First-principles data

Cu$_{2}$TiF$_{8}$ [C2/m]
functional: r²SCAN+U+rVV10
E$_{hull}$: 85 meV atom⁻¹
crystallographic density D$_{x}$: 4.19 g cm⁻³

KFe$_{4}$(PO$_{4}$)$_{3}$ [P2$_{1}$/c]
functional: r²SCAN+U
E$_{hull}$: 3 meV atom⁻¹
crystallographic density D$_{x}$: 3.56 g cm⁻³

CoSi(BO$_{3}$)$_{2}$ [R$\bar{3}$]
functional: r²SCAN+U
E$_{hull}$: 75 meV atom⁻¹
crystallographic density D$_{x}$: 4.12 g cm⁻³

LiNi$_{2}$P$_{3}$O$_{10}$ [P2$_{1}$/m]
functional: r²SCAN+U
E$_{hull}$: 0.0 meV atom⁻¹
crystallographic density D$_{x}$: 3.69 g cm⁻³

Li$_{3}$TlPa$_{4}$S$_{12}$ [Im$\bar{3}$]
functional: DFT (r2SCAN)
E$_{hull}$: 54 meV atom⁻¹
E$_{coh}$: 4.99 eV/atom
crystallographic density D$_{x}$: 5.23 g cm⁻³
formation enthalpy with spin-orbit coupling: -1.602 eV/atom

Rb$_{3}$NpBr$_{6}$ [P2$_{1}$/c]
functional: r²SCAN+U
E$_{hull}$: 19 meV atom⁻¹
crystallographic density D$_{x}$: 3.94 g cm⁻³

NiMn3O8 [R-3m]
functional: r²SCAN+U+rVV10
E$_{hull}$: 130 meV atom⁻¹
crystallographic density D$_{x}$: 4.73 g cm⁻³

AuPO$_{4}$ [I$\bar{4}$]
functional: DFT (r2SCAN)
E$_{hull}$: 62 meV atom⁻¹
E$_{coh}$: 4.40 eV/atom
crystallographic density D$_{x}$: 6.48 g cm⁻³
formation enthalpy with spin-orbit coupling: -1.391 eV/atom

BaSr$_{2}$RhO$_{6}$ [P2$_{1}$/c]
functional: DFT (r2SCAN)
E$_{hull}$: 92 meV atom⁻¹
E$_{coh}$: 4.90 eV/atom
crystallographic density D$_{x}$: 5.47 g cm⁻³

Ba$_{2}$YBiO$_{6}$ [R$\bar{3}$]
functional: DFT (r2SCAN)
E$_{hull}$: 0.0 meV atom⁻¹
E$_{coh}$: 5.43 eV/atom
crystallographic density D$_{x}$: 7.00 g cm⁻³
formation enthalpy with spin-orbit coupling: -2.627 eV/atom

YRuF$_{6}$ [C2/m]
functional: DFT (r2SCAN)
E$_{hull}$: 84 meV atom⁻¹
E$_{coh}$: 5.05 eV/atom
crystallographic density D$_{x}$: 3.78 g cm⁻³

LiAcOS [P4/nmm]
functional: DFT (r2SCAN)
E$_{hull}$: 0.0 meV atom⁻¹
E$_{coh}$: 5.44 eV/atom
crystallographic density D$_{x}$: 6.17 g cm⁻³
formation enthalpy with spin-orbit coupling: -2.710 eV/atom

Sr$_{4}$P$_{2}$O [P2$_{1}$/m]
functional: r²SCAN+rVV10
E$_{hull}$: 125 meV atom⁻¹
E$_{coh}$: 4.22 eV/atom
crystallographic density D$_{x}$: 3.61 g cm⁻³

PrAl3(BO3)4 [C2/c]
functional: DFT (r2SCAN)
remark: 4f levels left out
E$_{hull}$: 0.0 meV atom⁻¹
crystallographic density D$_{x}$: 4.10 g cm⁻³

Ba$_{2}$CeGeO$_{6}$ [Fm$\bar{3}$m]
functional: DFT (r2SCAN)
E$_{hull}$: 64 meV atom⁻¹
E$_{coh}$: 5.85 eV/atom
crystallographic density D$_{x}$: 6.75 g cm⁻³

RbBrO4 [Pnma]
functional: DFT (r2SCAN)
E$_{hull}$: 253 meV atom⁻¹
E$_{coh}$: 2.67 eV/atom
crystallographic density D$_{x}$: 3.51 g cm⁻³
experiment: density 3.68 g/cm³ (298 K)

Ba2UAs3 [C2/m]
functional: r²SCAN+rVV10
E$_{hull}$: 11 meV atom⁻¹
E$_{coh}$: 4.53 eV/atom
crystallographic density D$_{x}$: 6.45 g cm⁻³
formation enthalpy with spin-orbit coupling: -1.270 eV/atom

PuPr$_{2}$N$_{4}$ [Pbam]
functional: DFT (r2SCAN)
remark: 4f levels left out
E$_{hull}$: 0.0 meV atom⁻¹
crystallographic density D$_{x}$: 8.85 g cm⁻³
total magnetic moment without the 4f contribution: 0.00 μB per formula unit

NbHTeS [R3m]
functional: r²SCAN+rVV10
E$_{hull}$: 8 meV atom⁻¹
E$_{coh}$: 4.44 eV/atom
crystallographic density D$_{x}$: 5.95 g cm⁻³
formation enthalpy with spin-orbit coupling: -0.766 eV/atom

KIn2I3 [I4/mmm]
functional: r²SCAN+rVV10
E$_{hull}$: 44 meV atom⁻¹
E$_{coh}$: 2.63 eV/atom
crystallographic density D$_{x}$: 4.33 g cm⁻³
formation enthalpy with spin-orbit coupling: -0.852 eV/atom

Ti$_{6}$Ga$_{2}$O [Fm$\bar{3}$m]
functional: DFT (r2SCAN)
E$_{hull}$: 27 meV atom⁻¹
E$_{coh}$: 5.02 eV/atom
crystallographic density D$_{x}$: 5.55 g cm⁻³

UBa$_{3}$NaS$_{6}$ [R$\bar{3}$c]
functional: r²SCAN+rVV10
E$_{hull}$: 0.0 meV atom⁻¹
E$_{coh}$: 5.09 eV/atom
crystallographic density D$_{x}$: 4.69 g cm⁻³
formation enthalpy with spin-orbit coupling: -2.162 eV/atom

Cu$_{3}$Co(PO$_{4}$)$_{4}$ [Pm]
functional: DFT (r2SCAN)
E$_{hull}$: 89 meV atom⁻¹
E$_{coh}$: 4.77 eV/atom
crystallographic density D$_{x}$: 3.56 g cm⁻³

LiAgCl$_{4}$ [C2/c]
functional: r²SCAN+rVV10
E$_{hull}$: 17 meV atom⁻¹
E$_{coh}$: 2.69 eV/atom
crystallographic density D$_{x}$: 3.23 g cm⁻³